{"compound": "alpha-Cs3Sb2Cl9", "space_group": "#164", "method": "r2SCAN+rVV10", "mean atoms-in-molecules (AIM) basin volume for Cs [Å3]": 38.5, "mean atoms-in-molecules (AIM) basin volume for Sb [Å3]": 18.1, "mean atoms-in-molecules (AIM) basin volume for Cl [Å3]": 33.0}
{"compound": "In12Sn2Bi7", "space_group": "#174", "method": "r2SCAN+rVV10", "occupation n_5s per In atom": 1.4, "centroid of the occupied In 5s PDOS (EF = 0) [eV]": -4.73, "occupation n_5p per In atom": 1.7, "centroid of the occupied In 5p PDOS (EF = 0) [eV]": -3.43, "occupation n_5s per Sn atom": 1.7, "centroid of the occupied Sn 5s PDOS (EF = 0) [eV]": -6.44}
{"compound": "ZnSnP2(110)/InGaP2(100) [zincblende (110)]", "method": "r2SCAN+rVV10 with HSE06 band edges", "hole barrier from ZnSnP2 into InGaP2 [eV]": 0.0244, "electron barrier from InGaP2 into ZnSnP2 [eV]": -0.0391}
{"compound": "Hf6AlAs2", "space_group": "P-62m", "system": "(10-10) surface, 6.3 Å film", "method": "HSE06", "calculated band gap Eg [eV]": 0.00}